First-principles data

monoclinic LaAgSi<sub>2</sub> in #11 by r²SCAN => shortest Si–Si bond length 2.38 Å, minimum silver–silicon bond distance d<sub>min</sub> 2.53 Å, minimum lanthanum–silicon bond distance d<sub>min</sub> 3.21 Å
rhombohedral Ca<sub>2</sub>NiRh in #160 by r2SCAN+rVV10 => minimum nickel–rhodium bond distance d<sub>min</sub> 2.36 Å, minimum calcium–nickel bond distance d<sub>min</sub> 2.97 Å, minimum calcium–rhodium bond distance d<sub>min</sub> 2.97 Å